Crystal & Space group & Method & Result \\
\hline
SbPO4 & P21/m & SevenNet-0+D3(BJ) (machine-learned potential) & unit cell volume 161.8 Å³; number of atoms in the cell 12 \\
AgCoAl & I4mm & DFT-PBEsol & unit cell volume (6 atoms) 80.38 Å³; volume per atom 13.40 Å³ \\
SnGe2 & P-3m1 & DFT-HSE06 & unit cell volume (Z = 2) 161.2 Å³ \\
MnP-type IrSi & Pnma & DFT-PBEsol & unit cell volume (Z = 4) 112.0 Å³ \\
GeBi3SbTe7 & P3m1 & rVV10 & unit cell volume 412.2 Å³; number of atoms in the cell 12 \\
K2CuAuC4 & P4/mmm & DFT-PBEsol & unit cell volume 178.4 Å³; number of formula units Z 1; volume per atom 22.30 Å³ \\
Sc4GeSe2Te & P2/m & DFT (LDA) & unit cell volume (8 atoms) 163.7 Å³ \\
Mg2TeSe & R3m & r2SCAN+rVV10 & unit cell volume (hexagonal axes) 354.1 Å³; number of formula units Z 3 \\
SrCa2Ag9 & R-3m & DFT-r2SCAN & unit cell volume (hexagonal axes) 782.3 Å³; number of atoms in the cell 36; volume per atom 21.73 Å³ \\
CoMnO2(BO3) & P2_1/c & DFT-r2SCAN & unit cell volume 267.2 Å³; number of formula units Z 4 \\
TiRh3In2 & P4/mmm & TM & unit cell volume 95.23 Å³; number of atoms in the cell 6; volume per atom 15.87 Å³ \\
half-Heusler MgCuSn & - & DFT-r2SCAN & unit cell volume (12 atoms) 235.4 Å³ \\